DFT results

compound	space group	method	remark	result
zinc-blende cadmium selenide	F-43m	LDA	-	unit cell volume (Z = 4) 215.9 Å³
SrHOCl	C2/m	PBEsol	-	unit cell volume 290.6 Å³; number of formula units Z 4
ruthenium monosilicide	F-43m	PBE	-	unit-cell volume (Z = 4) 150.2 Å³
Ge2SnS2Se	Cm	HSEsol	-	cell volume (12 atoms) 264.7 Å³; volume per atom 22.06 Å³
Co2Mg2N	P4/mmm	MACE-MPA-0 (machine-learned potential)	not the ground state	volume of the conventional unit cell (Z = 1) 64.67 Å³; volume per atom 12.93 Å³
KBaSb	P63/mmc	r²SCAN	-	unit-cell volume 234.7 Å³; number of formula units Z 2
VTiC2	P4/mmm	LDA	-	conventional cell volume (4 atoms) 36.33 Å³
MoVRbCl6	P3m1	HSE06	-	cell volume 275.7 Å³; number of atoms in the cell 9; volume per atom 30.63 Å³
Pd3La2Si	R-3m	r²SCAN	-	conventional cell volume (hexagonal axes) 352.3 Å³; number of atoms in the cell 18
W3Sc4S	Cmmm	r2SCAN+D3(BJ)	-	cell volume V (16 atoms) 300.0 Å³
lanthanum copper oxysulfide	P4/nmm	LDA	-	cell volume V (8 atoms) 126.5 Å³
GaZn2AgSe4	I-42m	r²SCAN	-	conventional cell volume 380.3 Å³; number of formula units Z 2
ordered Cs0.5K0.5MgSb0.75As0.25	I4mm	r²SCAN	-	cell volume (24 atoms) 807.3 Å³
Al2AgAu2Mg	P-3m1	r²SCAN	-	volume of the unit cell (Z = 1) 100.5 Å³
Pt4Te3I4	P-1	r2SCAN+rVV10	-	unit cell volume (22 atoms) 676.1 Å³; volume per atom 30.73 Å³
CaAl2O4	P21/m	HSE06	-	volume of the conventional unit cell (Z = 2) 144.3 Å³; volume per atom 10.31 Å³
WMo3As8Te8	P3m1	vdW-DF3-opt2	-	volume of the unit cell 508.0 Å³; number of formula units Z 1; volume per atom 25.40 Å³
zirconium nitride	R-3m	r²SCAN	-	conventional cell volume (hexagonal axes, Z = 9) 217.3 Å³
InIrNbLi	F-43m	BLYP	-	conventional cell volume (16 atoms) 269.1 Å³
ordered In0.8Ga0.2P0.8As0.2	Imm2	PET-OMAD-S (machine-learned potential)	-	unit cell volume 496.4 Å³; number of atoms in the cell 20
MoW2Nb	Pmmm	PET-OMat-S (machine-learned potential)	-	unit cell volume 66.09 Å³; number of atoms in the cell 4
platinum	Fm-3m	MACE-MPA-0 (machine-learned potential)	-	unit cell volume 62.88 Å³; number of atoms in the cell 4; volume per atom 15.72 Å³
L12 Pd3Ti	-	r2SCAN+rVV10	-	unit-cell volume (4 atoms) 58.65 Å³; volume per atom 14.66 Å³
LaFeTeO6	P-31c	HSE06	-	conventional cell volume 243.4 Å³; number of atoms in the cell 18
Ni2GaS3	Cm	PBEsol	-	cell volume (Z = 4) 386.7 Å³
FeMnF5	P4/n	r2SCAN+U	-	cell volume (14 atoms) 190.4 Å³
ScYRb2Se2S2	P2/m	vdW-DF2	-	unit cell volume 234.1 Å³; number of formula units Z 1; volume per atom 29.26 Å³
HfThC2	R-3m	PBEsol	-	unit cell volume (hexagonal axes, 12 atoms) 183.0 Å³
ZnHCl	P21/c	r2SCAN+rVV10	-	unit-cell volume (Z = 4) 211.1 Å³; volume per atom 17.59 Å³
ZnCd2MgSO3	Pm	HSE12s	-	volume of the unit cell (8 atoms) 125.3 Å³
double perovskite LuNaCs2Cl6	-	PET-MAD-S 1.6 (machine-learned potential)	-	cell volume V (40 atoms) 1202 Å³
ordered Mg0.25Cd0.25Zn0.25Hg0.25Se	Pmm2	PBEsol+D3(BJ)	-	unit-cell volume 203.6 Å³; number of atoms in the cell 8